DFT results

At the r2SCAN level, La2Rh2AuSi3 (Amm2, #38) shows an energy above hull of 2 meV/atom, a cohesive energy of 5.58 eV/atom, a states at Fermi level of 0.52 per eV per atom, an unenhanced Sommerfeld coefficient of 9.76 mJ/(mol K²), a density of 8.15 g/cm³ and a formation energy with spin-orbit coupling of -1.068 eV/atom.
According to r2SCAN+rVV10, Ba2RhIn (Cm, #8) has an energy above hull of 47 meV/atom, a cohesive energy of 3.61 eV/atom, a states at Fermi level of 0.96 per eV per atom, an unenhanced Sommerfeld coefficient of 9.04 mJ/(mol K²) and a density of 5.21 g/cm³.
At the r2SCAN level, Sc4FeCo (P4/mmm, #123) shows an energy above hull of 45 meV/atom, a cohesive energy of 4.35 eV/atom, a states at Fermi level of 0.67 per eV per atom, an unenhanced Sommerfeld coefficient of 9.48 mJ/(mol K²) and a density of 4.20 g/cm³.
According to r2SCAN+rVV10, Ca3AsP (P2_1/c, #14) has an isochoric heat capacity (50 K) of 31.0 J/(mol K), an isochoric heat capacity (100 K) of 76.5 J/(mol K), an isochoric heat capacity (200 K) of 108.5 J/(mol K), an isochoric heat capacity (298 K) of 117.0 J/(mol K), an isochoric heat capacity (600 K) of 122.5 J/(mol K) and an isochoric heat capacity (1000 K) of 124.0 J/(mol K).
At the r2SCAN level, calcium orthotellurate (Ca3TeO6) (P2_1/c, #14) shows an isochoric heat capacity (50 K) of 25 J/(mol K), an isochoric heat capacity (100 K) of 79 J/(mol K), an isochoric heat capacity (200 K) of 154 J/(mol K), an isochoric heat capacity (298 K) of 193 J/(mol K), an isochoric heat capacity (600 K) of 232 J/(mol K) and an isochoric heat capacity (1000 K) of 243 J/(mol K).
According to r2SCAN, LaGaAl2 (Amm2, #38) has an energy above hull of 29 meV/atom, a cohesive energy of 4.03 eV/atom, a states at Fermi level of 0.32 per eV per atom, an unenhanced Sommerfeld coefficient of 2.96 mJ/(mol K²) and a density of 4.93 g/cm³.
At the r2SCAN level, Pd3Sb (Pmmn) shows an energy above hull of 40 meV/atom, a cohesive energy of 4.10 eV/atom, a states at Fermi level of 0.51 per eV per atom, an unenhanced Sommerfeld coefficient of 4.80 mJ/(mol K²), a density of 11.28 g/cm³ and a formation energy with spin-orbit coupling of -0.377 eV/atom.
According to r2SCAN, Mn2CuGe (P4/mmm, #123) has an energy above hull of 12 meV/atom, a cohesive energy of 3.70 eV/atom, a states at Fermi level of 0.35 per eV per atom, an unenhanced Sommerfeld coefficient of 3.24 mJ/(mol K²) and a density of 7.46 g/cm³.
At the r2SCAN+U level, columbite-type NiV2O6 (Pbcn) shows an isochoric heat capacity (50 K) of 12.6 J/(mol K), an isochoric heat capacity (100 K) of 52.2 J/(mol K), an isochoric heat capacity (200 K) of 122.4 J/(mol K), an isochoric heat capacity (298 K) of 162.0 J/(mol K), an isochoric heat capacity (600 K) of 204.3 J/(mol K) and an isochoric heat capacity (1000 K) of 216.9 J/(mol K).
According to r2SCAN, Zr6MoRh5 (Cmmm) has an energy above hull of 23 meV/atom, a cohesive energy of 6.30 eV/atom, a states at Fermi level of 0.65 per eV per atom, an unenhanced Sommerfeld coefficient of 18.4 mJ/(mol K²) and a density of 9.04 g/cm³.
At the r2SCAN+rVV10 level, LaInSb2 (P4/mmm, #123) shows an energy above hull of 139 meV/atom, a cohesive energy of 3.84 eV/atom, a states at Fermi level of 0.51 per eV per atom, an unenhanced Sommerfeld coefficient of 4.80 mJ/(mol K²), a density of 7.48 g/cm³ and a formation energy with spin-orbit coupling of -0.725 eV/atom.
At the r2SCAN level, MnPt2Cu (I4/mmm, #139) shows an energy above hull of 0.0 meV/atom, a cohesive energy of 5.11 eV/atom, a states at Fermi level of 0.38 per eV per atom, an unenhanced Sommerfeld coefficient of 3.60 mJ/(mol K²), a density of 15 g/cm³ and a formation energy with spin-orbit coupling of -0.468 eV/atom.
At the r2SCAN level, HfZrTiNi3PdAs4 (Pm, #6) shows an energy above hull of 28 meV/atom, a cohesive energy of 5.01 eV/atom, a states at Fermi level of 0.15 per eV per atom, an unenhanced Sommerfeld coefficient of 3.7 mJ/(mol K²), a density of 8.54 g/cm³ and a formation energy with spin-orbit coupling of -0.806 eV/atom.
According to r2SCAN, Y2Cu4ZnGe3 (P-4m2, #115) has an energy above hull of 18 meV/atom, a cohesive energy of 4.21 eV/atom, a states at Fermi level of 0.30 per eV per atom, an unenhanced Sommerfeld coefficient of 7.1 mJ/(mol K²) and a density of 7.18 g/cm³.
At the r2SCAN level, CrPuS3 (Pnma, #62) shows an energy above hull of 2 meV/atom, a cohesive energy of 4.72 eV/atom, a states at Fermi level of 0.08 per eV per atom, an unenhanced Sommerfeld coefficient of 0.90 mJ/(mol K²), a density of 6.98 g/cm³ and a formation energy with spin-orbit coupling of -1.586 eV/atom.
According to r2SCAN+U, FeTaMoO6 (P42nm) has a vibrational entropy (50 K) of 11.7 J/(mol K), a vibrational entropy (100 K) of 42.3 J/(mol K), a vibrational entropy (200 K) of 112.5 J/(mol K), a vibrational entropy (298 K) of 174.6 J/(mol K), a vibrational entropy (600 K) of 308.7 J/(mol K) and a vibrational entropy (1000 K) of 417.6 J/(mol K).
At the r2SCAN level, Ni3Sn4 shows a volume change on forming from the elements of -12.5 %, a heat of formation of -165.2 kJ/mol and an energy above competing phases of -7.7 kJ/mol.
At the r2SCAN+rVV10 level, Sr4Rh (Cmce, #64) shows an energy above hull of 6 meV/atom, a cohesive energy of 2.86 eV/atom, a states at Fermi level of 0.69 per eV per atom, an unenhanced Sommerfeld coefficient of 8.15 mJ/(mol K²) and a density of 3.43 g/cm³.
According to r2SCAN, UOs2Si2 (I4/mmm) has a vibrational entropy (50 K) of 16.0 J/(mol K), a vibrational entropy (100 K) of 50.0 J/(mol K), a vibrational entropy (200 K) of 106.5 J/(mol K), a vibrational entropy (298 K) of 148.5 J/(mol K), a vibrational entropy (600 K) of 230.0 J/(mol K) and a vibrational entropy (1000 K) of 292.5 J/(mol K).
According to PBEsol+DMFT, Ti3W5 (Im-3m, #229) has an electronic heat capacity coefficient γ of 29.144 mJ/(mol K²).
According to r2SCAN+U, CoTi(PO4)2 (P-1, #2) has an isochoric heat capacity (50 K) of 23 J/(mol K), an isochoric heat capacity (100 K) of 72 J/(mol K), an isochoric heat capacity (200 K) of 148 J/(mol K), an isochoric heat capacity (298 K) of 193 J/(mol K), an isochoric heat capacity (600 K) of 258 J/(mol K) and an isochoric heat capacity (1000 K) of 282 J/(mol K).
According to PBEsol+DMFT, PdPt3Si4 (Pm, #6) has an electronic heat capacity coefficient γ of 4.800 mJ/(mol K²).
According to r2SCAN+rVV10, black phosphorus (P) has an isochoric heat capacity (50 K) of 3.6 J/(mol K), an isochoric heat capacity (100 K) of 9.1 J/(mol K), an isochoric heat capacity (200 K) of 17.1 J/(mol K), an isochoric heat capacity (298 K) of 20.7 J/(mol K), an isochoric heat capacity (600 K) of 23.7 J/(mol K) and an isochoric heat capacity (1000 K) of 24.5 J/(mol K). Experimentally, P (Cmce) has a heat capacity of 21.2 J/(mol K) (black, 298 K).
At the r2SCAN level, Zr2RuPtBi2 (I-42d, #122) shows an isochoric heat capacity (50 K) of 52.2 J/(mol K), an isochoric heat capacity (100 K) of 106.2 J/(mol K), an isochoric heat capacity (200 K) of 136.2 J/(mol K), an isochoric heat capacity (298 K) of 143.4 J/(mol K), an isochoric heat capacity (600 K) of 148.2 J/(mol K) and an isochoric heat capacity (1000 K) of 148.8 J/(mol K).